Computed values

[PET-OMAD-S (machine-learned potential)] SnPb2Se3 in Cmmm, no. 65: cell volume V = 666.5 Å³, number of formula units Z = 4, volume per atom = 27.77 Å³
[HSE] Ca2KCsSb2 in P4mm, no. 99: cell volume V = 250.9 Å³, number of formula units Z = 1
[HSE] ScAc2LuO6 in C2/m, no. 12: cell volume V = 290.6 Å³, number of formula units Z = 2
[GGA-PBEsol] CdS in R3m: cell volume V (hexagonal axes, 18 atoms) = 444.6 Å³
[r²SCAN] LaSbO2Te in I4mm: cell volume V (10 atoms) = 202.8 Å³
[PET-OMat-S (machine-learned potential)] Al2RuNi in P4/mmm, no. 123: cell volume V = 51.46 Å³, number of atoms in the cell = 4
[r²SCAN+rVV10] ZrOSe in Pnma: cell volume V (Z = 4) = 196.7 Å³
[GGA-PBEsol] Al3Ni2Ru in P4/mmm, no. 123: cell volume V (6 atoms) = 73.65 Å³